Calculated properties

Crystal  Space group  Method  Result
Nb6VPd  I4/mmm  r2SCAN  avg. Bader charge (Nb) 0.19 e; avg. Bader charge (V) 0.24 e; avg. Bader charge (Pd) -1.39 e
FeNiPt  Cc  r2SCAN  avg. Bader charge (Fe) 0.72 e; avg. Bader charge (Ni) 0.08 e; avg. Bader charge (Pt) -0.81 e
lanthanum tetraboride  P4/mbm, #127  r2SCAN  avg. Bader charge (La) 1.59 e; avg. Bader charge (B) -0.40 e
C12H11IO  P-1, #2  r2SCAN+rVV10  avg. Bader charge (C) 0.03 e; avg. Bader charge (H) 0.05 e; avg. Bader charge (O) -1.10 e; avg. Bader charge (I) 0.11 e
La2Y3Ru2  C2/m, #12  r2SCAN  avg. Bader charge (La) 0.74 e; avg. Bader charge (Y) 1.06 e; avg. Bader charge (Ru) -2.33 e
NbTcSi  P-62m, #189  r2SCAN  avg. Bader charge (Nb) 1.16 e; avg. Bader charge (Tc) -0.57 e; avg. Bader charge (Si) -0.59 e
PbLa2F8  C2/m, #12  r2SCAN  avg. Bader charge (Pb) 1.65 e; avg. Bader charge (La) 2.39 e; avg. Bader charge (F) -0.80 e
Co5PdTe12  C2/m, #12  r2SCAN+rVV10  avg. Bader charge (Co) 0.10 e; avg. Bader charge (Pd) -0.22 e; avg. Bader charge (Te) -0.02 e
dipotassium sulfite  P-3m1, #164  r2SCAN  avg. Bader charge (K) 0.87 e; avg. Bader charge (S) 2.57 e; avg. Bader charge (O) -1.44 e
Sr3Au4Al7  C2/m  r2SCAN  avg. Bader charge (Sr) 1.34 e; avg. Bader charge (Au) -2.50 e; avg. Bader charge (Al) 0.85 e
LaPdScTe3  P21/m  r2SCAN+rVV10  avg. Bader charge (La) 1.66 e; avg. Bader charge (Pd) -0.40 e; avg. Bader charge (Sc) 1.66 e; avg. Bader charge (Te) -0.97 e
K3ReF8  P63mc, #186  r2SCAN  avg. Bader charge (K) 0.90 e; avg. Bader charge (Re) 2.90 e; avg. Bader charge (F) -0.70 e
Ca2PdAu3Zn4  P-4m2, #115  r2SCAN  avg. Bader charge (Ca) 1.46 e; avg. Bader charge (Pd) -0.51 e; avg. Bader charge (Au) -1.12 e; avg. Bader charge (Zn) 0.23 e
La2Co3PdAs4  P-4m2, #115  r2SCAN  avg. Bader charge (La) 1.56 e; avg. Bader charge (Co) -0.01 e; avg. Bader charge (Pd) -0.46 e; avg. Bader charge (As) -0.66 e
Zr4MnZn3  P4/mmm, #123  r2SCAN  avg. Bader charge (Zr) 1.09 e; avg. Bader charge (Mn) -0.99 e; avg. Bader charge (Zn) -1.12 e
Sr2Zn3Al2  C2/m, #12  r2SCAN  avg. Bader charge (Sr) 1.26 e; avg. Bader charge (Zn) -0.86 e; avg. Bader charge (Al) 0.03 e
ordered Mg0.25Zn0.75Au  P4/mmm, #123  r2SCAN  avg. Bader charge (Mg) 1.64 e; avg. Bader charge (Au) -0.84 e; avg. Bader charge (Zn) 0.58 e
Cs4La3PaS8  R-3m, #166  r2SCAN+rVV10  avg. Bader charge (Cs) 0.76 e; avg. Bader charge (La) 1.88 e; avg. Bader charge (Pa) 2.17 e; avg. Bader charge (S) -1.35 e
Na3Tl3MgI8  R-3m, #166  r2SCAN+rVV10  avg. Bader charge (Na) 0.86 e; avg. Bader charge (Tl) 0.60 e; avg. Bader charge (Mg) 1.68 e; avg. Bader charge (I) -0.76 e
Bi2OF4  C2/c, #15  r2SCAN  avg. Bader charge (Bi) 2.18 e; avg. Bader charge (O) -1.23 e; avg. Bader charge (F) -0.78 e
Ag2Cu2O3  I41/amd, #141  r2SCAN  avg. Bader charge (Ag) 0.50 e; avg. Bader charge (Cu) 1.10 e; avg. Bader charge (O) -1.06 e
La2Ir3PtSi4  P-4m2, #115  r2SCAN  avg. Bader charge (La) 1.61 e; avg. Bader charge (Ir) -1.72 e; avg. Bader charge (Pt) -1.16 e; avg. Bader charge (Si) 0.77 e
ZrRh5Si  P4/mmm, #123  r2SCAN  avg. Bader charge (Zr) 1.74 e; avg. Bader charge (Rh) -0.54 e; avg. Bader charge (Si) 0.97 e
Sr3Cu  P63/mcm, #193  r2SCAN+rVV10  avg. Bader charge (Sr) 0.71 e; avg. Bader charge (Cu) -2.14 e